Computed values

In2Te5 in C2/m by r2SCAN+rVV10 => mean Bader basin volume V_Bader of In 23.0 Å^3, mean Bader basin volume V_Bader of Te 39.3 Å^3
monoclinic MnOsSb2O6 in P2_1/c by r2SCAN+U => mean Bader basin volume V_Bader of Mn 10.3 Å^3, mean Bader basin volume V_Bader of Os 12.0 Å^3, mean Bader basin volume V_Bader of Sb 15.4 Å^3, mean Bader basin volume V_Bader of O 11.9 Å^3
Rb2Po in Fm-3m by r2SCAN+rVV10 => mean Bader basin volume V_Bader of Rb 34.2 Å^3, mean Bader basin volume V_Bader of Po 76.3 Å^3
monoclinic RuGe2 in C2/m by r2SCAN meta-GGA => mean Bader basin volume V_Bader of Ru 16.4 Å^3, mean Bader basin volume V_Bader of Ge 15.1 Å^3
monoclinic Y4AuBiSe2 in P2/m by r2SCAN+rVV10 => mean Bader basin volume V_Bader of Y 16.4 Å^3, mean Bader basin volume V_Bader of Au 36.9 Å^3, mean Bader basin volume V_Bader of Bi 41.1 Å^3, mean Bader basin volume V_Bader of Se 32.7 Å^3
cubic CaIrAs in P2_13 by r2SCAN meta-GGA => mean Bader basin volume V_Bader of Ca 14.4 Å^3, mean Bader basin volume V_Bader of Ir 28.6 Å^3, mean Bader basin volume V_Bader of As 21.9 Å^3
SrPt3Ge in I4mm by r2SCAN meta-GGA => mean Bader basin volume V_Bader of Sr 16.8 Å^3, mean Bader basin volume V_Bader of Pt 21.9 Å^3, mean Bader basin volume V_Bader of Ge 14.0 Å^3
orthorhombic Mn2Al in Cmcm by r2SCAN meta-GGA => mean Bader basin volume V_Bader of Mn 14.8 Å^3, mean Bader basin volume V_Bader of Al 12.9 Å^3
RhPd2Cu5 in I4/mmm by r2SCAN meta-GGA => mean Bader basin volume V_Bader of Rh 15.4 Å^3, mean Bader basin volume V_Bader of Pd 15.6 Å^3, mean Bader basin volume V_Bader of Cu 11.0 Å^3
tetragonal Ti2FePdPt2Al2 in P-4m2 by r2SCAN meta-GGA => mean Bader basin volume V_Bader of Ti 9.3 Å^3, mean Bader basin volume V_Bader of Fe 15.0 Å^3, mean Bader basin volume V_Bader of Pd 19.0 Å^3, mean Bader basin volume V_Bader of Pt 25.0 Å^3, mean Bader basin volume V_Bader of Al 6.7 Å^3
tetragonal ScTi2AlC in P4/mmm by r2SCAN meta-GGA => mean Bader basin volume V_Bader of Sc 10.8 Å^3, mean Bader basin volume V_Bader of Ti 12.0 Å^3, mean Bader basin volume V_Bader of Al 28.2 Å^3, mean Bader basin volume V_Bader of C 15.0 Å^3
tetragonal ZnMnIn4Se8 in P-4 by r2SCAN+rVV10 => mean Bader basin volume V_Bader of Zn 14.9 Å^3, mean Bader basin volume V_Bader of Mn 15.3 Å^3, mean Bader basin volume V_Bader of In 20.8 Å^3, mean Bader basin volume V_Bader of Se 33.5 Å^3
tetragonal ZnSeO4 (zinc selenate) in I-4 by r2SCAN meta-GGA => mean Bader basin volume V_Bader of Zn 11.3 Å^3, mean Bader basin volume V_Bader of Se 8.4 Å^3, mean Bader basin volume V_Bader of O 18.4 Å^3
orthorhombic TbPd2Ge in Pnma by r2SCAN meta-GGA => mean Bader basin volume V_Bader of Tb 16.6 Å^3, mean Bader basin volume V_Bader of Pd 20.0 Å^3, mean Bader basin volume V_Bader of Ge 16.4 Å^3
orthorhombic NbMnAs2 in Pnma by r2SCAN meta-GGA => mean Bader basin volume V_Bader of Nb 14.3 Å^3, mean Bader basin volume V_Bader of Mn 11.7 Å^3, mean Bader basin volume V_Bader of As 20.3 Å^3
orthorhombic La2Pt3Cu in Fmmm by r2SCAN meta-GGA => mean Bader basin volume V_Bader of La 20.8 Å^3, mean Bader basin volume V_Bader of Pt 25.2 Å^3, mean Bader basin volume V_Bader of Cu 16.1 Å^3